Computed values

compound, space group, system, method, remark, result
Bi4Se5S, C2/m, -, r²SCAN+SOC, "The undoped crystal's own electrons and holes change the coefficient by 10 μV/K or more up to 10²⁰ per cm³ at 300 K, up to 10²¹ at 600 K and up to 10²¹ at 900 K, and the second set's often at heavier doping and lower temperature too. Those values, of which some even have their sign reversed, hang on the overlap, and on giving electrons and holes the same relaxation time. r2SCAN can close a real gap. HSE06 gives these bands a gap of 0.07 eV", "undoped Seebeck coefficient (third, 300 K) 73 μV/K; undoped Seebeck coefficient (third, 600 K) 114 μV/K; undoped Seebeck coefficient (third, 900 K) 126 μV/K"
C14H14CoN2O4, P-1, -, r²SCAN+rVV10, -, mean Bader basin volume (N) 12.8 Å³; mean Bader basin volume (H) 6.4 Å³; mean Bader basin volume (Co) 9.6 Å³; mean Bader basin volume (C) 9.7 Å³; mean Bader basin volume (O) 15.8 Å³
NiSbF, "Pmmn, #59", -, DFT-HSE06, -, calculated band gap 0.00 eV
amorphous C53Si47 at 2.746 g/cm³, -, -, r²SCAN+rVV10, a learned potential made the glass, Cahill-Pohl minimum thermal conductivity at 300 K 1.6 W/(m K); Cahill-Pohl minimum thermal conductivity at high temperature 2.5 W/(m K); longitudinal speed of sound 10.3 km/s; transverse speed of sound 6.62 km/s
Hg2ZnS3, "Cmc21, #36", "F replacing S, 4a position (0, 0.36, 0.85), optimal growth conditions for forming this defect", r²SCAN with HSE06 band edges, -, formation energy with Fermi level in mid gap 0.40 eV
Ta4RuRh5, "P-1, #2", -, DFT-r2SCAN, -, absorption of a small sphere in water (400 to 700 nm) 8.7 μm²/μm³; absorption of a small sphere in water (700 to 1350 nm) 3.7 μm²/μm³
In3GaAl2As5P, Cm, -, LAK, -, electron effective mass 0.08 electron masses
Ca4Bi2O, "I4/mmm, #139", n-type carriers, r²SCAN+SOC, "The undoped crystal's own electrons and holes change the coefficient by 10 μV/K or more up to 10¹⁸ per cm³ at 900 K, and the second set's often at heavier doping and lower temperature too. Those values hang on the gap, and on giving electrons and holes the same relaxation time. r2SCAN usually makes a gap too narrow. HSE06 gives these bands a gap of 0.87 eV", Seebeck coefficient at 300 K (doping 1e+18 per cm³) -342 μV/K; Seebeck coefficient at 300 K (doping 1e+19 per cm³) -160 μV/K; Seebeck coefficient at 300 K (doping 1e+20 per cm³) -53 μV/K
PtCu2Zn3, "P-3m1, #164", -, DFT-r2SCAN, -, permittivity at 633 nm (ε1) -15; permittivity at 633 nm (ε2) 3.9
PdHf4As2Te4, "P2/m, #10", -, DFT-r2SCAN, -, magnetic moment 0.00 μB per atom
La2BiTe, "Cmme, #67", -, DFT-PBEsol, -, bulk modulus 57 GPa
Pn-3m Ag2O(110) on P-62m SrP(10-10), -, -, r²SCAN+rVV10 with HSE06 band edges, -, valence offset (film less substrate) -0.83 eV; conduction offset (film less substrate) -0.94 eV